Simulation summary

Ag$_3$PS$_4$ (space group Pmn2$_1$, no. 31); r²SCAN+D4; unit cell volume 335.2 Å³; number of atoms in the cell 16; volume per atom 20.95 Å³
SnPd$_2$Ge (space group Pmn2$_1$, no. 31); PET-MAD-S 1.6 (machine-learned potential); cell volume V (8 atoms) 142.5 Å³; volume per atom 17.81 Å³
CdTe (space group Pmmn, no. 59); PET-OMat-S (machine-learned potential); unit cell volume (12 atoms) 477.6 Å³
CoRe$_3$W (space group Amm2, no. 38); DFT-r2SCAN; volume of the conventional unit cell (Z = 4) 283.6 Å³